DFT results

Q: What does r2SCAN+rVV10 give for Ba3SrIr in Cc, monoclinic?
A: The conventional cell volume is 989.6 Å³ and the number of formula units Z is 4.

Task: estimate the GFN1-xTB (tight binding) result for Al4As2PSb in Pm, monoclinic.
Answer: unit cell volume 178.8 Å³ and number of formula units Z 1

Q: What does DFT-r2SCAN give for Ti5Cu3 in P-4m2, tetragonal?
A: The conventional cell volume is 117.5 Å³, the number of formula units Z is 1 and the volume per atom is 14.68 Å³.

Task: estimate the DFT-r2SCAN result for Ba2Y2S5 in P21/m, monoclinic.
Answer: unit-cell volume (18 atoms) 498.8 Å³

Task: estimate the DFT-r2SCAN result for yttrium chloride in C2/m, monoclinic.
Answer: unit-cell volume (16 atoms) 513.4 Å³ and volume per atom 32.09 Å³

Task: estimate the r2SCAN+rVV10 result for NiSeS in P213, cubic.
Answer: unit cell volume (12 atoms) 198.6 Å³

Task: estimate the rev-vdW-DF2 result for silicon carbide in P-6m2, hexagonal.
Answer: unit-cell volume 55.18 Å³ and number of formula units Z 2

Task: estimate the DFT-r2SCAN result for Mg6Si3Ge in Amm2, orthorhombic.
Answer: volume of the conventional unit cell 383.2 Å³, number of atoms in the cell 20 and volume per atom 19.16 Å³

Task: estimate the r2SCAN+rVV10 result for C12H11BrN2O2 in P-1, triclinic.
Answer: unit cell volume (Z = 2) 571.8 Å³

Q: What does DFT-HSE06 give for Sn3InN in Pm-3m, cubic?
A: The unit cell volume (5 atoms) is 110.6 Å³ and the volume per atom is 22.11 Å³.

Q: What does r2SCAN+U give for Li3MnAl3O7 in R3m, rhombohedral?
A: The volume of the unit cell (hexagonal axes, 42 atoms) is 359.1 Å³ and the volume per atom is 8.550 Å³.

Task: estimate the DFT-r2SCAN result for Ca2ScRhO6 in P21/c, monoclinic.
Answer: unit cell volume 235.4 Å³ and number of atoms in the cell 20

Q: What does DFT (LDA) give for TiAsSe in C2/m?
A: The cell volume V (12 atoms) is 204.6 Å³.

Q: What does r2SCAN+rVV10 give for Cs4Ag6S5 in P31m, trigonal?
A: The cell volume (Z = 1) is 486.1 Å³ and the volume per atom is 32.41 Å³.

Task: estimate the MACE-MPA-0 (machine-learned potential) result for Cd3ZnS2Se2 in P3m1, trigonal.
Answer: unit cell volume 212.8 Å³ and number of formula units Z 1

Q: What does r2SCAN+rVV10 give for Mg2HgZn2Te5 in Imm2, orthorhombic?
A: The cell volume is 628.6 Å³, the number of atoms in the cell is 20 and the volume per atom is 31.43 Å³.

Q: What does DFT-r2SCAN give for Cu2CdI4 in Fmm2?
A: The unit cell volume (28 atoms) is 931.3 Å³.

Q: What does HISS give for LaGaSe2 in Pmn21, orthorhombic?
A: The cell volume V (Z = 2) is 199.1 Å³ and the volume per atom is 24.88 Å³.

Task: estimate the DFT-r2SCAN result for ScBC in P63/mmc.
Answer: unit cell volume 53.58 Å³ and number of formula units Z 2

Q: What does DFT-PBEsol give for Mg2Zr3TiO10 in Cm, monoclinic?
A: The volume of the unit cell is 411.4 Å³, the number of formula units Z is 2 and the volume per atom is 12.86 Å³.

Q: What does DFT-r2SCAN give for FeCo2Sn in P4/mmm, tetragonal?
A: The cell volume is 53.41 Å³, the number of atoms in the cell is 4 and the volume per atom is 13.35 Å³.

Q: What does DFT-r2SCAN give for LaInSb2 in Cmcm, orthorhombic?
A: The unit-cell volume is 506.1 Å³ and the number of formula units Z is 4.

Task: estimate the vdW-DF-cx result for HZO in P-4m2, tetragonal.
Answer: volume of the conventional unit cell 66.83 Å³ and number of atoms in the cell 6

Task: estimate the DFT-PBEsol result for AlGa3N3P in Pm, monoclinic.
Answer: conventional cell volume 105.3 Å³, number of atoms in the cell 8 and volume per atom 13.16 Å³